- Mg₅S₄Se [R3m]: PET-OMAD-S (machine-learned potential) unit cell volume (hexagonal axes) 696.8 Å³, number of formula units Z 3
- SeTe [C2/m]: r²SCAN+D3(BJ) unit cell volume 242.9 Å³, number of atoms in the cell 8
- C₁₀H₄Cl₂N₄Se₄ [P2₁/c]: r²SCAN+D3(BJ) unit cell volume (48 atoms) 697.6 Å³
- FeCoSn₄ [I422]: DFT-r2SCAN (remark: doubtful) unit cell volume (Z = 2) 228.3 Å³, volume per atom 19.02 Å³
- BiCu3S3 [P212121]: DFT-r2SCAN unit cell volume 536.5 Å³, number of formula units Z 4
- Na₂ZnSi₂O₆ [Fdd2]: DFT-PBE unit cell volume 1180 Å³, number of atoms in the cell 88
- YAlWSe₆ [P312]: PET-MAD-S 1.6 (machine-learned potential) unit cell volume (Z = 1) 222.1 Å³, volume per atom 24.68 Å³
- SnPb₅C₄Ge₂ [P3m1]: DFT (LDA) unit cell volume 242.0 Å³, number of formula units Z 1
- CuPt-ordered Ga₂PAs: DFT-PBEsol unit cell volume (hexagonal axes) 263.7 Å³, number of formula units Z 3
- Hf₃Rh [I-42m]: DFT-PBEsol unit cell volume 622.1 Å³, number of formula units Z 8
- KYCdAs2 [Cmc21]: DFT-PBEsol unit cell volume (Z = 4) 521.5 Å³
- ZnCd₃Se₂STe [Pm]: DFT-r2SCAN unit cell volume 221.9 Å³, number of formula units Z 1
- BeAlB [F-43m]: DFT-r2SCAN unit cell volume 121.2 Å³, number of atoms in the cell 12
- RbKBr₂F₂ [Cmcm]: optB88-vdW unit cell volume (24 atoms) 603.6 Å³
- PrFe₅Sn [Pnma]: DFT-PBE unit cell volume 444.1 Å³, number of atoms in the cell 28, volume per atom 15.86 Å³
- Nb₂CAs MAX phase: SCAN unit cell volume (8 atoms) 114.1 Å³
- ordered Hg₀.₅Zn₀.₅Te [P3m1]: DFT (LDA) unit cell volume 121.0 Å³, number of atoms in the cell 4
- CsCd₂BO₃Cl₂ [R32]: DFT-PBEsol unit cell volume (hexagonal axes) 712.0 Å³, number of formula units Z 3
- SrPd3Rh4O12 [Im-3]: DFT-r2SCAN unit cell volume (Z = 2) 430.8 Å³
- GaAlO₃ [I4/mcm]: vdW-DF-cx unit cell volume (Z = 4) 190.5 Å³
- Ga₂SbP₂As [Pmm2]: DFT-PBEsol unit cell volume 287.0 Å³, number of formula units Z 2
- Pb₄MgS₂Se₃ [R-3m]: optB88-vdW unit cell volume (hexagonal axes) 836.6 Å³, number of atoms in the cell 30
- InBi [F-43m]: r²SCAN+rVV10 unit cell volume 302.7 Å³, number of formula units Z 4
- CoFe [Pmm2]: MACE-MPA-0 (machine-learned potential) unit cell volume 92.78 Å³, number of atoms in the cell 8
- MgHf₂S₄ [C2/m]: DFT-PBEsol unit cell volume 268.0 Å³, number of formula units Z 2
- La₄Sb₂O [I4/mmm]: r²SCAN+rVV10 unit cell volume 402.8 Å³, number of atoms in the cell 14, volume per atom 28.77 Å³
- HfTiO4 [Cmmm]: SevenNet-l3i5+D3(BJ) (machine-learned potential) unit cell volume (12 atoms) 138.4 Å³
- Sc₃InGa₂N₆ [Pmmm]: DFT-HSE06 unit cell volume 131.8 Å³, number of atoms in the cell 12
- niobium pentafluoride [C2/m]: HSEsol (remark: it relaxed far from the starting structure) unit cell volume 834.7 Å³, number of formula units Z 8
- In₄AlSb₅ [I-4m2]: DFT-PBEsol unit cell volume 669.1 Å³, number of formula units Z 2, volume per atom 33.46 Å³
- triclinic CuWO4 [P-1]: DFT-PBEsol unit cell volume 132.5 Å³, number of atoms in the cell 12
- trigonal magnesium arsenide: DFT-HSE06 unit cell volume 105.4 Å³, number of formula units Z 1, volume per atom 21.08 Å³